Calculated properties

We ran r2SCAN+rVV10 on SrCaZn₂Bi₄ in I4mm, No. 107 and found that its principal component of the electric field gradient at the strontium site is 0.91 ×10²¹ V/m², its EFG asymmetry parameter η at the Sr site is 0.00, its magnitude of CQ(Sr) is 6.70 MHz, its highest zero-field quadrupole resonance frequency of the Sr nuclei is 1.12 MHz, its principal component of the electric field gradient at the calcium site is 0.36 ×10²¹ V/m² and its EFG asymmetry parameter η at the Ca site is 0.00. When Co3MnSe4 in P-43m (at 600 K) is calculated with DFT (r2SCAN), the size of cubic forces relative to harmonic forces in per cent for classical thermal motion is 29, the four-phonon share of heat-carrying phonon scattering in per cent is 14 and the percentage of κ_lat carried by phonon coherences is 4. When LaBi₃Se₆ in P2₁/m, No. 11 is calculated with hybrid DFT (HSE06), the theoretical Eg^dir is 1.62 eV, the theoretical fundamental gap including spin–orbit effects is 0.80 eV and the theoretical smallest direct gap including spin–orbit coupling (SOC) is 1.01 eV. We ran r2SCAN+rVV10 on C30H24F8N4O8 in P-1 and found that its C–C nearest-neighbor distance is 1.36 Å. We ran r2SCAN+rVV10 on NaScCl₄ in Pbcn, No. 60 and found that its Na root mean square displacement (1D RMSD) at 298 K is 0.162 Å, its Sc root mean square displacement (1D RMSD) at 298 K is 0.127 Å and its Cl root mean square displacement (1D RMSD) at 298 K is 0.155 Å. We ran DFT (r2SCAN) on Na₂Pd₃P in P4₃32, No. 212 and found that its atomic volume is 16.3 Å³ per atom. When CsCdSb in P6₃/mmc, No. 194 is calculated with PET-OMAD-S+D3(BJ) (machine-learned potential), the lowest optical phonon frequency at Γ (imaginary shown as negative) is 36.58 cm^-1. When Sr₂BiH in P4/nmm, No. 129 is calculated with r2SCAN+rVV10, the atomic volume is 27.8 Å³ per atom. We ran DFT (r2SCAN) on MgSiB in R3m, No. 160 and found that its occupation n_3p per Si atom is 3.0, its silicon 3p band centre (filled states only, Fermi level at zero) is -4.36 eV, its occupation n_2p per B atom is 3.2 and its boron 2p band centre (filled states only, Fermi level at zero) is -4.07 eV. We ran the Boltzmann equation for a metal (on r2SCAN's electron-phonon coupling, with PBEsol's spin-orbit correction) on Ti₃WC₄ in Pm3̄m, No. 221 and found that its r2SCAN electron mean free path at 300 K, including any spin-orbit correction is 4.9 nm, its phonon-limited electrical resistivity at 300 K (r2SCAN, including any spin-orbit correction) is 25.91 uOhm cm, its electrical resistivity of a square nanowire 8 nm wide at 300 K (r2SCAN, with any SOC correction) is 33.9 uOhm cm, its Drude relaxation time at 300 K (r2SCAN, with any spin-orbit correction) is 5.8 fs, its electrical resistivity anisotropy ratio (max/min) is 1.00 and its electrical resistivity due to phonon scattering at 300 K along the least resistive direction is 25.91 uOhm cm. When VFeCoRu in Pmmm, No. 47 is calculated with DFT (r2SCAN), the partial DOS of V 3d states at EF per eV and V atom is 1.08, the partial DOS of Fe 3d states at EF per eV and Fe atom is 0.47, the partial DOS of Co 3d states at EF per eV and Co atom is 0.23 and the partial DOS of Ru 4d states at EF per eV and Ru atom is 0.43. We ran r2SCAN's bands fitted to HSE06's (with spin-orbit coupling) on As2S3 in P31 (temperature: 600, bands: hse06, doping: 21) and found that its Eg used (HSE06+SOC, < 0 for band overlap) is 2.08 eV.